DFT results

When rhombohedral Y2NiIr3 intermetallic (R-3m) is calculated with r2SCAN, the energy above hull is 0.0 meV/atom, the cohesive energy is 6.50 eV/atom, the states at Fermi level is 0.65 per eV per atom, the unenhanced Sommerfeld coefficient is 9.24 mJ/(mol K²), the density is 13.16 g/cm³ and the formation energy with spin-orbit coupling is -0.791 eV/atom.
We ran r2SCAN on cubic TaMnRuRh intermetallic (F-43m) and found that its energy above hull is 0.0 meV/atom, its cohesive energy is 6.25 eV/atom, its states at Fermi level is 0.16 per eV per atom, its unenhanced Sommerfeld coefficient is 1.56 mJ/(mol K²), its density is 12.27 g/cm³ and its formation energy with spin-orbit coupling is -0.520 eV/atom.
We ran r2SCAN on orthorhombic V6MnRu intermetallic (Amm2) and found that its energy above hull is 41 meV/atom, its cohesive energy is 4.90 eV/atom, its states at Fermi level is 0.78 per eV per atom, its unenhanced Sommerfeld coefficient is 14.64 mJ/(mol K²) and its density is 7.44 g/cm³.
When tetragonal LaYCu2Bi4 intermetallic (P4mm) is calculated with r²SCAN+rVV10, the energy above hull is 48 meV/atom, the cohesive energy is 3.95 eV/atom, the states at Fermi level is 0.28 per eV per atom, the unenhanced Sommerfeld coefficient is 5.28 mJ/(mol K²), the density is 9.76 g/cm³ and the formation energy with spin-orbit coupling is -0.550 eV/atom.
We ran r2SCAN on monoclinic silver neptunium oxide Ag5NpO5 (C2/m) and found that its energy above hull is 78 meV/atom, its cohesive energy is 4.10 eV/atom, its states at Fermi level is 0.012 per eV per atom, its unenhanced Sommerfeld coefficient is 0.3 mJ/(mol K²), its density is 8.97 g/cm³ and its formation energy with spin-orbit coupling is -1.143 eV/atom.
We ran r2SCAN on CuAuSi (Fmmm) and found that its energy above hull is 36 meV/atom, its cohesive energy is 4.00 eV/atom, its states at Fermi level is 0.15 per eV per atom, its unenhanced Sommerfeld coefficient is 1.02 mJ/(mol K²), its density is 10.1 g/cm³ and its formation energy with spin-orbit coupling is -0.012 eV/atom.
When tetragonal Cu5Zn2Al intermetallic (I4/mmm) is calculated with r2SCAN, the energy above hull is 9 meV/atom, the cohesive energy is 3.40 eV/atom, the states at Fermi level is 0.27 per eV per atom, the unenhanced Sommerfeld coefficient is 5.12 mJ/(mol K²) and the density is 8.06 g/cm³.
When CaLaBi (I4/mmm) is calculated with r²SCAN+rVV10, the energy above hull is 5 meV/atom, the cohesive energy is 3.93 eV/atom, the states at Fermi level is 0.46 per eV per atom, the unenhanced Sommerfeld coefficient is 3.27 mJ/(mol K²), the density is 6.48 g/cm³ and the formation energy with spin-orbit coupling is -0.907 eV/atom.
When tetragonal niobium phosphide Nb3P (P42/n) is calculated with r2SCAN, the energy above hull is 0.0 meV/atom, the cohesive energy is 6.40 eV/atom, the states at Fermi level is 0.63 per eV per atom, the unenhanced Sommerfeld coefficient is 5.96 mJ/(mol K²) and the density is 7.82 g/cm³. Experiment gives it a density of 7.875 g/cm³ (X-ray).
When orthorhombic zirconium rhodium arsenide Zr2Rh5As (Pbam) is calculated with r2SCAN, the energy above hull is 0.0 meV/atom, the cohesive energy is 6.06 eV/atom, the states at Fermi level is 0.05 per eV per atom, the unenhanced Sommerfeld coefficient is 0.88 mJ/(mol K²) and the density is 10.46 g/cm³.
When rhombohedral silver vanadium telluride AgV4Te8 (R-3m) is calculated with r²SCAN+rVV10, the energy above hull is 123 meV/atom, the cohesive energy is 3.68 eV/atom, the states at Fermi level is 0.36 per eV per atom, the unenhanced Sommerfeld coefficient is 10.9 mJ/(mol K²), the density is 6.40 g/cm³ and the formation energy with spin-orbit coupling is -0.377 eV/atom.
When Ir5Pt4 (I4/mmm) is calculated with r2SCAN, the energy above hull is 82 meV/atom, the cohesive energy is 6.40 eV/atom, the states at Fermi level is 1.28 per eV per atom, the unenhanced Sommerfeld coefficient is 27.27 mJ/(mol K²), the density is 21.86 g/cm³ and the formation energy with spin-orbit coupling is 0.085 eV/atom.
When hexagonal Fe2Ga intermetallic (P63/mmc) is calculated with r2SCAN, the energy above hull is 92 meV/atom, the cohesive energy is 4.09 eV/atom, the states at Fermi level is 0.63 per eV per atom, the unenhanced Sommerfeld coefficient is 4.47 mJ/(mol K²) and the density is 7.97 g/cm³.
We ran r2SCAN on orthorhombic HoPtGa intermetallic (Pnma) (remark: 4f levels left out) and found that its energy above hull is 0.0 meV/atom, its states at Fermi level is 0.48 per eV per atom, its unenhanced Sommerfeld coefficient is 3.36 mJ/(mol K²), its density is 12.46 g/cm³ and its formation energy with spin-orbit coupling is -1.215 eV/atom.
When orthorhombic titanium palladium antimonide TiPd8Sb2 (Immm) is calculated with r2SCAN, the energy above hull is 30 meV/atom, the cohesive energy is 4.37 eV/atom, the states at Fermi level is 0.30 per eV per atom, the unenhanced Sommerfeld coefficient is 7.8 mJ/(mol K²), the density is 10.46 g/cm³ and the formation energy with spin-orbit coupling is -0.489 eV/atom.
When hexagonal scandium manganese phosphide Sc6MnP2 (P-62m) is calculated with r2SCAN, the energy above hull is 22 meV/atom, the cohesive energy is 4.59 eV/atom, the states at Fermi level is 0.45 per eV per atom, the unenhanced Sommerfeld coefficient is 9.54 mJ/(mol K²) and the density is 3.65 g/cm³.
When tetragonal strontium rhodium gallium germanide SrRh2GaGe (P4/nmm) is calculated with r2SCAN, the energy above hull is 24 meV/atom, the cohesive energy is 4.66 eV/atom, the states at Fermi level is 0.40 per eV per atom, the unenhanced Sommerfeld coefficient is 4.65 mJ/(mol K²) and the density is 7.74 g/cm³.
When MgPd12Al3 (P4/mmm) is calculated with r2SCAN, the energy above hull is 40 meV/atom, the cohesive energy is 4.42 eV/atom, the states at Fermi level is 0.78 per eV per atom, the unenhanced Sommerfeld coefficient is 29.4 mJ/(mol K²) and the density is 9.77 g/cm³.
When tetragonal YPt2In7 intermetallic (I4/mmm) is calculated with r2SCAN, the energy above hull is 0.0 meV/atom, the cohesive energy is 3.81 eV/atom, the states at Fermi level is 0.30 per eV per atom, the unenhanced Sommerfeld coefficient is 7.0 mJ/(mol K²), the density is 9.32 g/cm³ and the formation energy with spin-orbit coupling is -0.579 eV/atom.
When Au2InTe3 (Cc) is calculated with r²SCAN+rVV10, the energy above hull is 71 meV/atom, the cohesive energy is 3.11 eV/atom, the states at Fermi level is 0.38 per eV per atom, the unenhanced Sommerfeld coefficient is 5.34 mJ/(mol K²), the density is 7.83 g/cm³ and the formation energy with spin-orbit coupling is -0.138 eV/atom.
We ran r2SCAN on orthorhombic Y4Au3Ga intermetallic (Pmm2) and found that its energy above hull is 26 meV/atom, its cohesive energy is 4.58 eV/atom, its states at Fermi level is 0.69 per eV per atom, its unenhanced Sommerfeld coefficient is 12.96 mJ/(mol K²), its density is 8.86 g/cm³ and its formation energy with spin-orbit coupling is -0.917 eV/atom.
We ran r2SCAN on rhombohedral La6RuIrPt2 intermetallic (R3) and found that its energy above hull is 55 meV/atom, its cohesive energy is 5.59 eV/atom, its states at Fermi level is 0.67 per eV per atom, its unenhanced Sommerfeld coefficient is 15.7 mJ/(mol K²), its density is 8.20 g/cm³ and its formation energy with spin-orbit coupling is -0.726 eV/atom.
We ran r2SCAN on Ca2RhZn2 (Immm) and found that its energy above hull is 20 meV/atom, its cohesive energy is 2.92 eV/atom, its states at Fermi level is 0.44 per eV per atom, its unenhanced Sommerfeld coefficient is 5.15 mJ/(mol K²) and its density is 4.87 g/cm³.
We ran r2SCAN on triclinic V2Ni5Ir2 intermetallic (P-1) and found that its energy above hull is 83 meV/atom, its cohesive energy is 5.42 eV/atom, its states at Fermi level is 1.00 per eV per atom, its unenhanced Sommerfeld coefficient is 21.15 mJ/(mol K²), its density is 12.1 g/cm³ and its formation energy with spin-orbit coupling is -0.217 eV/atom.